ScIrPtSn (I-4m2, #119)
functional: GGA-PBEsol
density of states within about 0.2 eV of the Fermi level: 0.262 states/eV per atom
mean Fermi velocity: 3.173 10⁵ m/s
shear modulus (Hill average): 73.13 GPa
Young's modulus (Hill average): 194.0 GPa
elastic constant C11: 244.0 GPa
elastic constant C12: 152.6 GPa

LAH (Pbcn, #60)
functional: r2SCAN meta-GGA
mean energy to give off all its H2: 0.49 eV per molecule
mass that it can give off as H2: 10.62 %

CuAu5Bi4 (I4)
functional: r2SCAN meta-GGA
states at Fermi level with spin-orbit coupling: 0.47 per eV per atom

La4ZrN5 (I4, #79)
functional: r2SCAN meta-GGA
mean Bader basin volume (La): 19.9 Å³
mean Bader basin volume (Zr): 12.6 Å³
mean Bader basin volume (N): 16.0 Å³

MnRhCuGa (F-43m, #216)
functional: r2SCAN meta-GGA
states at the Fermi level per eV per atom of its element (Mn 3d): 0.33
states at the Fermi level per eV per atom of its element (Rh 4d): 0.49
states at the Fermi level per eV per atom of its element (Cu 3d): 0.12
states at the Fermi level per eV per atom of its element (Ga 4s): 0.046
states at the Fermi level per eV per atom of its element (Ga 4p): 0.40

cadmium hydrazinium sulfate (P-1, #2)
functional: r2SCAN+rVV10
bulk modulus: 42 GPa

Li3In17N18 (Cm)
functional: r2SCAN meta-GGA
shear modulus: 56 GPa
Young's modulus: 147 GPa

Cu3AsS4 (Pmn21), As vacancy
functional: r2SCAN with HSE06 band edges
remark: further charges may be stable
transition level above valence band (+1/-1): 0.80 eV
transition level below conduction band (+1/-1): 0.14 eV